Task: estimate the r2SCAN meta-GGA result for the (011) surface of Sr3Ca3Au4 (Amm2) (ending in Au over Sr).
Answer: work function Φ 2.70 eV

Task: estimate the r2SCAN meta-GGA result for In2CrTeO8 (Cmmm).
Answer: enthalpy of formation -1.67 eV atom⁻¹

Task: estimate the r2SCAN meta-GGA result for BiSnCsBr<sub>6</sub> (P312).
Answer: enthalpy of formation -1.24 eV atom⁻¹

Q: What does r2SCAN meta-GGA give for a randomly mixed alloy of Y<sub>3.75</sub>Er<sub>1.25</sub>Si<sub>3</sub> (P6<sub>3</sub>/mcm)?
A: The average volume per atom is 24.4 Å^3/atom.